## Sc2Te3 (space group Fddd, No. 70)
r2SCAN + SOC results
remark: The undoped crystal's own electrons and holes change the coefficient by 10 μV/K or more up to 10¹⁹ per cm³ at 300 K, up to 10²⁰ at 600 K and up to 10²⁰ at 900 K, and the second set's often at heavier doping and lower temperature too. Those values, of which some even have their sign reversed, hang on the overlap, and on giving electrons and holes the same relaxation time. r2SCAN can close a real gap. HSE06 gives these bands a gap of 0.26 eV
carrier concentration n = p in the undoped material at room temperature: 1.4e+19 cm^-3
carrier concentration n = p in the undoped material at 600 K: 3.6e+19 cm^-3
carrier concentration n = p in the undoped material at 900 K: 6.6e+19 cm^-3

## UIn3 (space group Pm-3m)
r2SCAN results
CIE 1976 lightness: 85
colour parameter a*: -1
yellowness (b*): 3
C* (CIELAB color): 3

## chalcopyrite CuGaSe2 (space group I-42d), +1.5% biaxial strain in the (110) plane
r2SCAN results
perpendicular strain ε⊥ along the (110) normal: -1.044 %

## AgP3Se6 (space group C2, No. 5)
r2SCAN + SOC results
remark: The undoped crystal's own electrons and holes change the coefficient by 10 μV/K or more up to 10¹⁸ per cm³ at 900 K, and the second set's often at heavier doping and lower temperature too. Those values hang on the gap, and on giving electrons and holes the same relaxation time. r2SCAN usually makes a gap too narrow. HSE06 gives these bands a gap of 1.38 eV
intrinsic electrical conductivity divided by the relaxation time at 600 K: 0.00025 ×10¹⁸ per Ω m s
intrinsic electrical conductivity divided by the relaxation time at 900 K: 0.013 ×10¹⁸ per Ω m s

## LiCaCl3 (space group R3c, No. 161)
PBEsol results
theoretical bandgap energy: 5.78 eV

## mullite-type NdMn2O5
r2SCAN+U results
remark: 4f levels left out; 4f moments left out
∂Eg/∂p: 4.5 meV/GPa
theoretical volumetric deformation potential of the energy gap: -0.73 eV
theoretical rate of change of the minimum vertical gap with the natural logarithm of volume: -0.76 eV
normalized volume derivative of the magnetic moment, (V/M)(dM/dV): 0.32
bulk modulus: 164 GPa

## Zn2PI (space group I-42d), (110) surface
r2SCAN results
specific surface energy: 0.42 J/m^2

## BaAg4In6 (space group P-6m2)
r2SCAN results
volume-normalised absorption cross-section of a small spherical particle in water over 400–700 nm: 12 μm²/μm³
volume-normalised absorption cross-section of a small spherical particle in water over 700–1350 nm: 2.9 μm²/μm³

## C30H46 (space group P-1, No. 2)
r2SCAN+rVV10 results
elastic modulus c44: 8.9 GPa
elastic modulus c55: 7.4 GPa
elastic modulus c66: 3.5 GPa
elastic modulus c14: -2.0 GPa
elastic modulus c15: -0.7 GPa
elastic modulus c16: 0.3 GPa

## Nb2V2CN3 (space group Pm, No. 6)
PBEsol results
incompressibility: 273 GPa

## C19H10ClNO4 (space group Cc)
r2SCAN+rVV10 shifted to the HSE06 gap results
RI (long-wavelength limit): 2.02
high-frequency dielectric constant: 4.10
RI at 589 nm: 2.37
optical anisotropy Δn in the long-wavelength limit: 0.574
birefringence value (Δn) at λ = 589 nm: 0.628
direct absorption onset at α = 1 μm⁻¹: 1.98 eV

## RaGa2Br6, atomically thin sheet
r2SCAN results
electron affinity: 3.20 eV

## Sn2NbPbO6 (space group P4mm, No. 99)
PBEsol results
mean density of states in a window of roughly ±0.2 eV centred on EF: 0.164 states/eV per atom

## NiOsO4 (space group Cmmm, No. 65)
r2SCAN results
incompressibility: 198 GPa

## Ba2SrAs4 (space group Fdd2, No. 43), P_{As} center, Wyckoff position 16b at (0.08, 0, 0.01), most favourable chemical potential limit for the defect
r2SCAN+rVV10 with HSE06 band edges results
formation energy ΔEf with the Fermi level at the center of the bandgap: 0.11 eV

## CsEu2I5 (space group P2_1/c, No. 14)
r2SCAN+rVV10 shifted to the HSE06 gap results
direct absorption onset at α = 1 μm⁻¹: 3.75 eV
theoretical E_onset − Eg: 0.20 eV
direct absorption onset at α = 10 μm⁻¹: 6.64 eV
α at 589 nm (direct transitions only): 0.00 per μm
ideal solar cell efficiency η (thickness L = 0.5 μm, direct absorption): 0.5 %

## Bi2CuScS5 (space group Cmc2_1, No. 36)
r2SCAN + SOC results
remark: The undoped crystal's own electrons and holes change the coefficient by 10 μV/K or more up to 10¹⁸ per cm³ at 600 K and up to 10¹⁹ at 900 K, and the second set's often at heavier doping and lower temperature too. Those values, of which some even have their sign reversed, hang on the gap, and on giving electrons and holes the same relaxation time. r2SCAN usually makes a gap too narrow
thermoelectric power of the undoped crystal parallel to the a axis at 600 K: 48 μV/K
thermoelectric power of the undoped crystal parallel to the a axis at 900 K: 30 μV/K
b-axis Seebeck coefficient αb (undoped, T = 600 K): -810 μV/K
b-axis Seebeck coefficient αb (undoped, T = 900 K): -582 μV/K
thermopower S (undoped, c direction, 600 K): -284 μV/K
thermopower S (undoped, c direction, 900 K): -232 μV/K

## UAs2O6 (space group P-3m1, No. 164)
MACE-MPA-0 (machine-learned potential) results
average volume per atom: 12.2 Å3/atom

## Mo2IrO6 (space group P-3m1, No. 164)
r2SCAN results
remark: not the ground state
magnetic moment per atom: 0.44 μB/atom

## Ir2OsAs2S4 (space group P2_1/c, No. 14), spin polarisation off
r2SCAN results
D_calc: 9.57 g/cm^3
cohesion energy: 5.02 eV/atom

## Gd2Si4CN6 (space group P2_1/c, No. 14)
PBEsol, at the ground state's structure results
estimated EC − E_5d(Ce³⁺): 0.69 eV

## amorphous Zr59Y31Ta10 oxide
r2SCAN+rVV10 results
remark: a learned potential made the glass
cv (harmonic, 100 K): 0.170 kJ/(kg K)
cv (harmonic, 150 K): 0.265 kJ/(kg K)
cv (harmonic, 200 K): 0.338 kJ/(kg K)
cv (harmonic, 250 K): 0.390 kJ/(kg K)
cv (harmonic, 300 K): 0.428 kJ/(kg K)
cv (harmonic, 400 K): 0.475 kJ/(kg K)

## Cu2MgSiS4 (space group Pmn21), F on S's site, site 2a at 0 0.36 0.89
HSE06 results
(+/-) defect level above the top of the valence band: 1.73 eV
(+/-) defect level below the bottom of the conduction band: 1.34 eV

## K2MoCl6 (space group C2/m)
HSE06 results
size of the largest magnetic moment inside any molybdenum atomic sphere: 1.38 Bohr magnetons